Computed values

| compound | symmetry | case | theory | remark | result |
|---|---|---|---|---|---|
| Ca₇LiGe₃H₃ | Pnma | As_Ge, on the 4c site with fractional coordinates (0.39, 0.25, 0.42) | HSE06 | - | transition level above valence band (+1/0) 1.23 eV; transition level below conduction band (+1/0) 0.01 eV |
| SrSnV2O8 | C2/c | V vacancy | DD-RSH-CAM | - | transition level above valence band (+2/+1) 2.37 eV; transition level below conduction band (+2/+1) 4.52 eV; transition level above valence band (+1/-1) 4.23 eV; transition level below conduction band (+1/-1) 2.66 eV; transition level above valence band (-1/-2) 4.72 eV; transition level below conduction band (-1/-2) 2.17 eV |
| MgCd4S5 | I-4 | S on Cd's site | r²SCAN+rVV10 with HSE06 band edges | - | transition level above valence band (+2/+1) 0.29 eV; transition level below conduction band (+2/+1) 2.30 eV; transition level above valence band (+1/0) 0.80 eV; transition level below conduction band (+1/0) 1.78 eV; transition level above valence band (0/-1) 1.75 eV; transition level below conduction band (0/-1) 0.84 eV |
| amorphous Ta2O5 | - | O vacancy, mean over sites | HSE06 | this method failed its lab check; a learned potential made the glass | transition level above valence band (-1/-2) 4.67 eV; transition level below conduction band (-1/-2) 0.21 eV; transition level above valence band (+2/0) 4.29 eV; transition level below conduction band (+2/0) 0.60 eV; transition level above valence band (+1/-1) 4.44 eV; transition level below conduction band (+1/-1) 0.45 eV |